Er2O2S (P-3m1)
functional: r²SCAN
√⟨u_c²⟩ of Er at 298 K: 0.062 Å
root-mean-square displacement of erbium perpendicular to the c axis at 298 K: 0.061 Å
√⟨u_c²⟩ of O at 298 K: 0.070 Å
root-mean-square displacement of oxygen perpendicular to the c axis at 298 K: 0.072 Å
√⟨u_c²⟩ of S at 298 K: 0.067 Å
root-mean-square displacement of sulfur perpendicular to the c axis at 298 K: 0.073 Å

CuPdTeO6 (C2/c)
functional: r²SCAN
root-mean-square displacement of tellurium atoms along a at 298 K: 0.056 Å
rms displacement of Te along the b axis at 298 K: 0.056 Å
√⟨u_c²⟩ of Te at 298 K: 0.068 Å
root-mean-square displacement of oxygen atoms along a at 298 K: 0.077 Å
rms displacement of O along the b axis at 298 K: 0.076 Å
√⟨u_c²⟩ of O at 298 K: 0.082 Å

Co2FeO4 (Imma)
functional: r2SCAN+U
root-mean-square displacement of oxygen atoms along a at 298 K: 0.067 Å
rms displacement of O along the b axis at 298 K: 0.070 Å
√⟨u_c²⟩ of O at 298 K: 0.068 Å

Cs3SbS4 (Pnma)
functional: r2SCAN+rVV10
root-mean-square displacement of cesium atoms along a at 298 K: 0.172 Å
rms displacement of Cs along the b axis at 298 K: 0.198 Å
√⟨u_c²⟩ of Cs at 298 K: 0.170 Å
root-mean-square displacement of antimony atoms along a at 298 K: 0.128 Å
rms displacement of Sb along the b axis at 298 K: 0.148 Å
√⟨u_c²⟩ of Sb at 298 K: 0.127 Å

NiMnO2F2 (P2/c)
functional: r2SCAN+U
root-mean-square displacement of oxygen atoms along a at 298 K: 0.075 Å
rms displacement of O along the b axis at 298 K: 0.076 Å
√⟨u_c²⟩ of O at 298 K: 0.066 Å
root-mean-square displacement of fluorine atoms along a at 298 K: 0.086 Å
rms displacement of F along the b axis at 298 K: 0.079 Å
√⟨u_c²⟩ of F at 298 K: 0.080 Å

KErO2 (R-3m)
functional: r²SCAN
√⟨u_c²⟩ of K at 298 K: 0.094 Å
root-mean-square displacement of potassium perpendicular to the c axis at 298 K: 0.109 Å
√⟨u_c²⟩ of Er at 298 K: 0.074 Å
root-mean-square displacement of erbium perpendicular to the c axis at 298 K: 0.059 Å
√⟨u_c²⟩ of O at 298 K: 0.081 Å
root-mean-square displacement of oxygen perpendicular to the c axis at 298 K: 0.075 Å

CoGaCrO4 (P4_122)
functional: r2SCAN+U
√⟨u_c²⟩ of Co at 298 K: 0.067 Å
root-mean-square displacement of cobalt perpendicular to the c axis at 298 K: 0.067 Å
√⟨u_c²⟩ of Ga at 298 K: 0.062 Å
root-mean-square displacement of gallium perpendicular to the c axis at 298 K: 0.061 Å
√⟨u_c²⟩ of Cr at 298 K: 0.056 Å
root-mean-square displacement of chromium perpendicular to the c axis at 298 K: 0.056 Å

MgHfO3 (R3c)
functional: r²SCAN
√⟨u_c²⟩ of Mg at 298 K: 0.077 Å
root-mean-square displacement of magnesium perpendicular to the c axis at 298 K: 0.070 Å
√⟨u_c²⟩ of Hf at 298 K: 0.057 Å
root-mean-square displacement of hafnium perpendicular to the c axis at 298 K: 0.055 Å
√⟨u_c²⟩ of O at 298 K: 0.074 Å
root-mean-square displacement of oxygen perpendicular to the c axis at 298 K: 0.069 Å

BaSr2RhO5 (Immm)
functional: r²SCAN
root-mean-square displacement of barium atoms along a at 298 K: 0.102 Å
rms displacement of Ba along the b axis at 298 K: 0.090 Å
√⟨u_c²⟩ of Ba at 298 K: 0.086 Å
root-mean-square displacement of strontium atoms along a at 298 K: 0.075 Å
rms displacement of Sr along the b axis at 298 K: 0.073 Å
√⟨u_c²⟩ of Sr at 298 K: 0.067 Å

MnBO3 (C2/c)
functional: r2SCAN+U
root-mean-square displacement of manganese atoms along a at 298 K: 0.066 Å
rms displacement of Mn along the b axis at 298 K: 0.056 Å
√⟨u_c²⟩ of Mn at 298 K: 0.070 Å
root-mean-square displacement of boron atoms along a at 298 K: 0.069 Å
rms displacement of B along the b axis at 298 K: 0.060 Å
√⟨u_c²⟩ of B at 298 K: 0.076 Å

Y2RhSbO7 (Imma)
functional: r²SCAN
root-mean-square displacement of yttrium atoms along a at 298 K: 0.066 Å
rms displacement of Y along the b axis at 298 K: 0.073 Å
√⟨u_c²⟩ of Y at 298 K: 0.069 Å
root-mean-square displacement of rhodium atoms along a at 298 K: 0.049 Å
rms displacement of Rh along the b axis at 298 K: 0.050 Å
√⟨u_c²⟩ of Rh at 298 K: 0.049 Å

TmAl3(BO3)4 (R32)
functional: r²SCAN
√⟨u_c²⟩ of Tm at 298 K: 0.069 Å
root-mean-square displacement of thulium perpendicular to the c axis at 298 K: 0.072 Å
√⟨u_c²⟩ of Al at 298 K: 0.061 Å
root-mean-square displacement of aluminum perpendicular to the c axis at 298 K: 0.057 Å
√⟨u_c²⟩ of B at 298 K: 0.070 Å
root-mean-square displacement of boron perpendicular to the c axis at 298 K: 0.059 Å

AgNbS3 (Cmcm)
functional: r²SCAN
root-mean-square displacement of sulfur atoms along a at 298 K: 0.080 Å
rms displacement of S along the b axis at 298 K: 0.085 Å
√⟨u_c²⟩ of S at 298 K: 0.073 Å

SrAlH5 (Pbcm)
functional: r²SCAN
root-mean-square displacement of hydrogen atoms along a at 298 K: 0.164 Å
rms displacement of H along the b axis at 298 K: 0.156 Å
√⟨u_c²⟩ of H at 298 K: 0.165 Å

Ba2LaCu5S6 (C2/m)
functional: r²SCAN
root-mean-square displacement of copper atoms along a at 298 K: 0.135 Å
rms displacement of Cu along the b axis at 298 K: 0.125 Å
√⟨u_c²⟩ of Cu at 298 K: 0.115 Å
root-mean-square displacement of sulfur atoms along a at 298 K: 0.098 Å
rms displacement of S along the b axis at 298 K: 0.091 Å
√⟨u_c²⟩ of S at 298 K: 0.097 Å

Sr3MnTi2O9 (P-3m1)
functional: r2SCAN+U
√⟨u_c²⟩ of Sr at 298 K: 0.077 Å
root-mean-square displacement of strontium perpendicular to the c axis at 298 K: 0.077 Å
√⟨u_c²⟩ of Mn at 298 K: 0.050 Å
root-mean-square displacement of manganese perpendicular to the c axis at 298 K: 0.049 Å
√⟨u_c²⟩ of Ti at 298 K: 0.058 Å
root-mean-square displacement of titanium perpendicular to the c axis at 298 K: 0.058 Å

Rb2WS4 (Pnma)
functional: r2SCAN+rVV10
root-mean-square displacement of rubidium atoms along a at 298 K: 0.157 Å
rms displacement of Rb along the b axis at 298 K: 0.166 Å
√⟨u_c²⟩ of Rb at 298 K: 0.170 Å
root-mean-square displacement of tungsten atoms along a at 298 K: 0.123 Å
rms displacement of W along the b axis at 298 K: 0.119 Å
√⟨u_c²⟩ of W at 298 K: 0.122 Å

HfTi2Ni4Sb4 (I-42m)
functional: r²SCAN
√⟨u_c²⟩ of Sb at 298 K: 0.067 Å
root-mean-square displacement of antimony perpendicular to the c axis at 298 K: 0.069 Å

CdGeO3 ilmenite (R-3)
functional: r²SCAN
√⟨u_c²⟩ of Cd at 298 K: 0.082 Å
root-mean-square displacement of cadmium perpendicular to the c axis at 298 K: 0.078 Å
√⟨u_c²⟩ of Ge at 298 K: 0.069 Å
root-mean-square displacement of germanium perpendicular to the c axis at 298 K: 0.059 Å
√⟨u_c²⟩ of O at 298 K: 0.081 Å
root-mean-square displacement of oxygen perpendicular to the c axis at 298 K: 0.074 Å

NiPtF6 (R-3)
functional: r2SCAN+U
√⟨u_c²⟩ of Ni at 298 K: 0.079 Å
root-mean-square displacement of nickel perpendicular to the c axis at 298 K: 0.084 Å
√⟨u_c²⟩ of Pt at 298 K: 0.071 Å
root-mean-square displacement of platinum perpendicular to the c axis at 298 K: 0.075 Å
√⟨u_c²⟩ of F at 298 K: 0.110 Å
root-mean-square displacement of fluorine perpendicular to the c axis at 298 K: 0.103 Å

CaBe2As2 (P-3m1)
functional: r²SCAN
√⟨u_c²⟩ of Ca at 298 K: 0.089 Å
root-mean-square displacement of calcium perpendicular to the c axis at 298 K: 0.085 Å
√⟨u_c²⟩ of Be at 298 K: 0.098 Å
root-mean-square displacement of beryllium perpendicular to the c axis at 298 K: 0.097 Å
√⟨u_c²⟩ of As at 298 K: 0.076 Å
root-mean-square displacement of arsenic perpendicular to the c axis at 298 K: 0.075 Å

MgSnSe2 (R-3m)
functional: r²SCAN
√⟨u_c²⟩ of Mg at 298 K: 0.119 Å
root-mean-square displacement of magnesium perpendicular to the c axis at 298 K: 0.120 Å
√⟨u_c²⟩ of Sn at 298 K: 0.145 Å
root-mean-square displacement of tin perpendicular to the c axis at 298 K: 0.122 Å
√⟨u_c²⟩ of Se at 298 K: 0.114 Å
root-mean-square displacement of selenium perpendicular to the c axis at 298 K: 0.110 Å

CdCl2-type CoCl2 (R-3m)
functional: r2SCAN+U+rVV10
√⟨u_c²⟩ of Co at 298 K: 0.145 Å
root-mean-square displacement of cobalt perpendicular to the c axis at 298 K: 0.099 Å
√⟨u_c²⟩ of Cl at 298 K: 0.124 Å
root-mean-square displacement of chlorine perpendicular to the c axis at 298 K: 0.109 Å

SrGa2O4 (P2_1/c)
functional: r²SCAN
root-mean-square displacement of oxygen atoms along a at 298 K: 0.113 Å
rms displacement of O along the b axis at 298 K: 0.097 Å
√⟨u_c²⟩ of O at 298 K: 0.101 Å